PbCaTi2O6 [I-42m] / r²SCAN / conventional cell volume: 235.2 Å³ / number of formula units Z: 2
HfWSe2Te2 [P3m1] / r²SCAN+rVV10 / volume of the unit cell: 151.8 Å³ / number of atoms in the cell: 6
CaZn2Al [R-3m] / GGA-PBEsol / unit cell volume (hexagonal axes): 243.2 Å³ / number of atoms in the cell: 12
Sc3Ru4Sn [R-3m] / r²SCAN / cell volume (hexagonal axes): 390.5 Å³ / number of formula units Z: 3
W2MoO9 [Cmmm] / PET-MAD-S 1.6 (machine-learned potential) / conventional cell volume: 357.5 Å³ / number of formula units Z: 2
Sr2HfPbO6 [Fm-3m] / MACE-MPA-0 (machine-learned potential) / volume of the conventional unit cell (Z = 4): 594.6 Å³
Ba3CaRu2O9 [P-3m1] / r²SCAN / unit cell volume: 207.3 Å³ / number of atoms in the cell: 15
AgCuAl2 [P-6m2] / PET-OMAD-S (machine-learned potential) / unit cell volume: 58.99 Å³ / number of formula units Z: 1
ScPt2Zn [Fmmm] / MACE-MPA-0 (machine-learned potential) / unit cell volume: 257.2 Å³ / number of formula units Z: 4 / volume per atom: 16.07 Å³
HgPbS2 [P-4m2] / TPSS / cell volume V: 126.3 Å³ / number of formula units Z: 1
NbW2MoC4 [Cmm2] / mBEEF / volume of the conventional unit cell: 167.8 Å³ / number of formula units Z: 2 / volume per atom: 10.49 Å³
Ni4AlGe3 [Im-3m] / r²SCAN / volume of the unit cell (Z = 2): 196.0 Å³ / volume per atom: 12.25 Å³
TaNiB [Pnma] / r²SCAN / unit cell volume: 130.1 Å³ / number of atoms in the cell: 12
CaLu2O4 [Pnma] / r²SCAN / volume of the unit cell (Z = 4): 367.6 Å³
zirconium titanate (ZrTiO4) [Pc] / r²SCAN / volume of the unit cell: 131.5 Å³ / number of atoms in the cell: 12 / volume per atom: 10.96 Å³
Y3Sc2InAs6 [P3m1] / PET-OMAD-S (machine-learned potential) / unit cell volume: 267.4 Å³ / number of formula units Z: 1